HSE06 run on AgCuCdSiSe4 (I-4), F on Se's site finished: (0/1+) defect level above the top of the valence band = 1.36 eV, (0/1+) defect level below the bottom of the conduction band = 0.01 eV
HSE06 run on monoclinic zirconium dioxide, point defect Y_{Zr} finished: (1−/0) defect level above the top of the valence band = 0.48 eV, (1−/0) defect level below the bottom of the conduction band = 4.73 eV
HSE06 run on orthorhombic copper cadmium germanium selenide, point defect Cd_{Cu} finished: (0/1+) defect level above the top of the valence band = 0.94 eV, (0/1+) defect level below the bottom of the conduction band = 0.00 eV
DD-RSH-CAM run on cubic LiSr2CN2Br3 (#227), point defect O_{N} (remark: further charges may be stable) finished: (1−/1+) defect level above the top of the valence band = 4.81 eV, (1−/1+) defect level below the bottom of the conduction band = 1.90 eV
r²SCAN+rVV10 with HSE06 band edges run on orthorhombic ZnErCsSe3 (#63), point defect F_{Se}, Wyckoff position 8f (0, 0.38, 0.56) (remark: 4f levels left out) finished: (1−/1+) defect level above the top of the valence band = 2.08 eV, (1−/1+) defect level below the bottom of the conduction band = 0.97 eV
HSE06 run on double perovskite barium magnesium tungstate (#225), point defect Ba_{Mg} finished: (0/2+) defect level above the top of the valence band = 1.29 eV, (0/2+) defect level below the bottom of the conduction band = 3.03 eV
HSE06 run on AlN (aluminum nitride), Be_{Al}-S_{N} finished: (0/1+) defect level above the top of the valence band = 0.30 eV, (0/1+) defect level below the bottom of the conduction band = 5.30 eV
HSE06 run on cubic Ba4Sb6O19 (#197), point defect Ba_{i} (remark: further charges may be stable) finished: (1+/2+) defect level above the top of the valence band = 2.57 eV, (1+/2+) defect level below the bottom of the conduction band = 0.21 eV, (0/1+) defect level above the top of the valence band = 2.73 eV, (0/1+) defect level below the bottom of the conduction band = 0.05 eV
r²SCAN with HSE06 band edges run on rhombohedral ordered Cd0.2Zn0.8Se (#160), point defect In_{Cd} finished: (0/1+) defect level above the top of the valence band = 1.89 eV, (0/1+) defect level below the bottom of the conduction band = 0.02 eV
HSE06 run on trigonal CaMg2N2 (calcium magnesium nitride) (#164), point defect Ca_{i} (remark: further charges may be stable) finished: (1+/2+) defect level above the top of the valence band = 3.19 eV, (1+/2+) defect level below the bottom of the conduction band = 0.06 eV, (0/1+) defect level above the top of the valence band = 3.24 eV, (0/1+) defect level below the bottom of the conduction band = 0.01 eV
DD-RSH-CAM run on cubic Dy2O3 (dysprosia) (#206), point defect C_{O} (remark: 4f levels left out) finished: (2+/4+) defect level above the top of the valence band = 3.78 eV, (2+/4+) defect level below the bottom of the conduction band = 3.13 eV, (2−/1−) defect level above the top of the valence band = 5.15 eV, (2−/1−) defect level below the bottom of the conduction band = 1.76 eV
HSE06 run on Cu2MgSiSe2S2 (Fmm2), Se vacancy finished: (0/2+) defect level above the top of the valence band = 0.25 eV, (0/2+) defect level below the bottom of the conduction band = 2.16 eV
r²SCAN with HSE06 band edges run on orthorhombic Hf2CuLaN4 (#63), point defect Nb_{Hf} finished: (1−/0) defect level above the top of the valence band = 0.98 eV, (1−/0) defect level below the bottom of the conduction band = 0.03 eV
PBE0 run on wurtzite beryllium oxide (#186), Li_{Be}-H_{i} finished: (0/1+) defect level above the top of the valence band = 0.51 eV, (2−/0) defect level above the top of the valence band = 6.70 eV
HSE06 run on Sr3P6O6N8 (P-3), S on N's site, site 6g at 0.03 0.33 0.39 finished: (1−/1+) defect level above the top of the valence band = 3.67 eV, (1−/1+) defect level below the bottom of the conduction band = 2.34 eV, (2−/1−) defect level above the top of the valence band = 4.18 eV, (2−/1−) defect level below the bottom of the conduction band = 1.83 eV, (3−/2−) defect level above the top of the valence band = 4.88 eV, (3−/2−) defect level below the bottom of the conduction band = 1.13 eV
HSE06 run on non-crystalline Si3N4, point defect Ge_{Si}, site-averaged (remark: this method failed its lab check in oxides; a learned potential made the glass; the carrier often lies away from the defect) finished: (0/1+) defect level above the top of the valence band = 0.33 eV, (0/1+) defect level below the bottom of the conduction band = 3.87 eV, (1−/0) defect level above the top of the valence band = 3.07 eV, (1−/0) defect level below the bottom of the conduction band = 1.14 eV, (2−/1−) defect level above the top of the valence band = 2.83 eV, (2−/1−) defect level below the bottom of the conduction band = 1.38 eV
HSE06 run on cubic ordered In0.125Ga0.875As (#216), point defect Ga_{i} (remark: further charges may be stable) finished: (1+/2+) defect level above the top of the valence band = 0.22 eV, (1+/2+) defect level below the bottom of the conduction band = 0.83 eV, (0/1+) defect level above the top of the valence band = 1.05 eV, (0/1+) defect level below the bottom of the conduction band = 0.00 eV
HSE06 run on monoclinic hafnia (#14), point defect B_{Hf} (remark: further charges may be stable) finished: (1−/3+) defect level above the top of the valence band = 0.87 eV, (1−/3+) defect level below the bottom of the conduction band = 4.85 eV
r²SCAN+rVV10 with HSE06 band edges run on tetragonal SiSe2 (silicon diselenide) (#122), point defect Ni_{Si} finished: (0/1+) defect level above the top of the valence band = 0.28 eV, (0/1+) defect level below the bottom of the conduction band = 3.00 eV, (1−/0) defect level above the top of the valence band = 1.04 eV, (1−/0) defect level below the bottom of the conduction band = 2.23 eV, (2−/1−) defect level above the top of the valence band = 1.95 eV, (2−/1−) defect level below the bottom of the conduction band = 1.32 eV
r²SCAN with HSE06 band edges run on monoclinic GaCuTeS (#9), substitutional vanadium impurity at the copper site finished: (1+/2+) defect level above the top of the valence band = 0.21 eV, (1+/2+) defect level below the bottom of the conduction band = 1.41 eV, (0/1+) defect level above the top of the valence band = 1.37 eV, (0/1+) defect level below the bottom of the conduction band = 0.26 eV
r²SCAN run on α-quartz GeO2 (P3121), Ge vacancy (remark: v_Ge(-4) may not be converged; v_Ge can rearrange into a lower defect) finished: (4−/2−) defect level above the top of the valence band = 3.57 eV
r²SCAN with HSE06 band edges run on beta-Sr2SiO4 (P21/c), P on Si's site (remark: further charges may be stable) finished: (1−/1+) defect level above the top of the valence band = 5.14 eV, (1−/1+) defect level below the bottom of the conduction band = 1.20 eV
r²SCAN with HSE06 band edges run on trigonal ordered CuGa0.5Al0.5O2 (#164), point defect F_{O}, Wyckoff 2d, x = 1/3, y = 2/3, z = 0.09 finished: (0/1+) defect level above the top of the valence band = 2.80 eV, (0/1+) defect level below the bottom of the conduction band = 0.09 eV
r²SCAN with HSE06 band edges run on trigonal Mg2SiO4 (magnesium orthosilicate) (#164), point defect Li_{Mg}, Wyckoff 3f, x = 0.5, y = 0, z = 0.5 (remark: further charges may be stable) finished: (1−/0) defect level above the top of the valence band = 1.88 eV, (1−/0) defect level below the bottom of the conduction band = 4.79 eV
r²SCAN with HSE06 band edges run on perovskite KMgF3 (Pm-3m), interstitial H finished: (0/1+) defect level above the top of the valence band = 6.46 eV, (0/1+) defect level below the bottom of the conduction band = 3.15 eV, (1−/0) defect level above the top of the valence band = 6.60 eV, (1−/0) defect level below the bottom of the conduction band = 3.01 eV
HSE06 run on orthorhombic SiSeS (#65), point defect Fe_{Si} finished: (1−/0) defect level above the top of the valence band = 0.70 eV, (1−/0) defect level below the bottom of the conduction band = 2.34 eV, (2−/1−) defect level above the top of the valence band = 2.72 eV, (2−/1−) defect level below the bottom of the conduction band = 0.32 eV
r²SCAN+rVV10 with HSE06 band edges run on rock-salt strontium sulfide, point defect V_{Sr} finished: (2−/1−) defect level above the top of the valence band = 1.13 eV, (2−/1−) defect level below the bottom of the conduction band = 2.31 eV
r²SCAN with HSE06 band edges run on tetragonal Zn2SiO4 (zinc silicate) (#122), point defect F_{O} (remark: further charges may be stable) finished: (1−/1+) defect level above the top of the valence band = 4.65 eV, (1−/1+) defect level below the bottom of the conduction band = 0.09 eV
DD-RSH-CAM run on tetragonal GaAg2BO4 (#82), point defect Co_{Ga} finished: (1−/0) defect level above the top of the valence band = 2.40 eV, (1−/0) defect level below the bottom of the conduction band = 0.81 eV
r²SCAN+rVV10 with HSE06 band edges run on monoclinic Al2GaSb3 (#9), point defect V_{Ga} (remark: further charges may be stable) finished: (1−/1+) defect level above the top of the valence band = 0.29 eV, (1−/1+) defect level below the bottom of the conduction band = 1.30 eV, (2−/1−) defect level above the top of the valence band = 0.52 eV, (2−/1−) defect level below the bottom of the conduction band = 1.07 eV, (3−/2−) defect level above the top of the valence band = 0.78 eV, (3−/2−) defect level below the bottom of the conduction band = 0.81 eV
r²SCAN with HSE06 band edges run on wurtzite beryllium selenide, point defect Se_{i} (remark: further charges may be stable) finished: (1+/2+) defect level above the top of the valence band = 0.27 eV, (1+/2+) defect level below the bottom of the conduction band = 3.85 eV, (0/1+) defect level above the top of the valence band = 0.56 eV, (0/1+) defect level below the bottom of the conduction band = 3.56 eV, (2−/0) defect level above the top of the valence band = 2.96 eV, (2−/0) defect level below the bottom of the conduction band = 1.16 eV
r²SCAN with HSE06 band edges run on orthorhombic AlF3 (aluminium fluoride) (#63), point defect S_{F}, site multiplicity 16, Wyckoff letter h, frac. coords 0.18 0.11 0.53 (remark: further charges may be stable) finished: (1−/0) defect level above the top of the valence band = 6.47 eV, (1−/0) defect level below the bottom of the conduction band = 3.79 eV